DFT results

DFT-HSE06 predicts that H$_{\mathrm{i}}$ in a-HfO$_2$ (mean of the individual site values, E$_F$ at the valence band top, Δμ = 0 relative to the H$_2$ molecule) (remark: this method failed its lab check; a learned potential made the glass) has a formation energy (charge +1) of -3.25 eV and a formation energy (charge -1) of 4.21 eV.
DFT-r2SCAN predicts that Pt$_{\mathrm{i}}$ in a-Al$_2$O$_3$ (site-mean value, electron chemical potential at the VBM, atomic chemical potential from face-centered cubic Pt) (remark: the same calculation in HSE06 failed its lab check; a learned potential made the glass) has a formation energy (charge +3) of 1.28 eV, a formation energy (charge +2) of 0.76 eV, a formation energy (charge +1) of 2.05 eV, a formation energy (charge 0) of 3.40 eV and a formation energy (charge -1) of 7.19 eV.
DFT-r2SCAN gives Ru$_{\mathrm{Nb}}$ in a-Nb$_2$O$_5$ (site average, E$_F$ = 0 at the VBM, chemical potentials from bulk hcp Ru and bcc Nb) (remark: the same calculation in HSE06 failed its lab check; a learned potential made the glass) a formation energy (charge +1) of 5.78 eV, a formation energy (charge 0) of 7.09 eV, a formation energy (charge -1) of 9.13 eV, a formation energy (charge -2) of 11.66 eV and a formation energy (charge -3) of 14.47 eV.
DFT-r2SCAN predicts that B on Hf's site in amorphous La2Hf2O7 (mean over sites, Fermi level at the valence band's top, against α-rhombohedral B and hcp Hf) (remark: the same calculation in HSE06 failed its lab check; a learned potential made the glass) has a formation energy (charge 0) of 5.75 eV and a formation energy (charge -1) of 6.02 eV.
DFT-r2SCAN gives H$_{\mathrm{i}}$ in a-InGaZnO$_4$ (mean of the individual site values, E$_F$ at the valence band top, Δμ = 0 relative to the H$_2$ molecule) (remark: the same calculation in HSE06 failed its lab check; a learned potential made the glass) a formation energy (charge +1) of -2.17 eV.
DFT-r2SCAN predicts that O$_{\mathrm{i}}$ in a-Si$_4$N$_2$O$_5$ (mean of the individual site values, E$_F$ at the valence band top, Δμ = 0 relative to the O$_2$ molecule) (remark: the same calculation in HSE06 failed its lab check in oxides; a learned potential made the glass) has a formation energy (charge +1) of -0.37 eV, a formation energy (charge 0) of -0.39 eV, a formation energy (charge -1) of 1.59 eV and a formation energy (charge -2) of 3.34 eV.
DFT-r2SCAN gives Cr$_{\mathrm{La}}$ in a-La$_2$O$_3$ (site-averaged value, E$_F$ = E$_v$, elemental references Cr (bcc) and La (dhcp, ABAC stacking)) (remark: the same calculation in HSE06 failed its lab check; a learned potential made the glass) a formation energy (charge +3) of 0.27 eV, a formation energy (charge +2) of 0.82 eV, a formation energy (charge +1) of 1.92 eV, a formation energy (charge 0) of 3.83 eV and a formation energy (charge -1) of 6.46 eV.
DFT-HSE06 gives Cl$_{\mathrm{O}}$ in a-GeO$_2$ (site mean, ε$_F$ = ε$_{VBM}$, chemical potentials taken from the total energies of the Cl$_2$ and O$_2$ molecules) (remark: this method failed its lab check; a learned potential made the glass; the carrier often lies away from the defect) a formation energy (charge 0) of 3.07 eV and a formation energy (charge -1) of 6.81 eV.
RPA+ on HSE06's orbitals predicts that V$_{\mathrm{O}}^{0}$ in α-quartz SiO$_2$ (charge state 0) (remark: this method missed its lab check) has a formation energy (against half a free O2 molecule) of 5.69 eV.
DFT-r2SCAN gives Na$_{\mathrm{i}}$ in a-TiO$_2$ (site average, Fermi energy at the valence-band edge, relative to body-centred cubic sodium) (remark: the same calculation in HSE06 failed its lab check; a learned potential made the glass) a formation energy (charge +1) of -4.25 eV and a formation energy (charge 0) of -1.41 eV.
DFT-HSE06 predicts that interstitial H in amorphous LaAlO3 (mean over sites, Fermi level at the valence band's top, against H2 molecules) (remark: this method failed its lab check; a learned potential made the glass) has a formation energy (charge +1) of -3.19 eV, a formation energy (charge 0) of 1.57 eV and a formation energy (charge -1) of 3.95 eV.
DFT-HSE06 predicts that Cl$_{\mathrm{O}}$ in a-HfSiO$_4$ (site mean, ε$_F$ = ε$_{VBM}$, chemical potentials taken from the total energies of the Cl$_2$ and O$_2$ molecules) (remark: this method failed its lab check; a learned potential made the glass) has a formation energy (charge +1) of -0.30 eV and a formation energy (charge 0) of 4.64 eV.